With optB86b-vdW, we obtain for Sn₂As₃ (R3̄m) a cell volume (hexagonal axes) of 353.7 Å³ and a number of atoms in the cell of 15.
Calculations on CeNF (R3̄m) with HSE yield a unit cell volume (hexagonal axes, 18 atoms) of 255.5 Å³.